{"compound": "HfTi2Fe6Sn3", "space_group": "Immm", "method": "r²SCAN", "unit cell volume (Z = 2) [Å³]": 332.1, "volume per atom [Å³]": 13.84}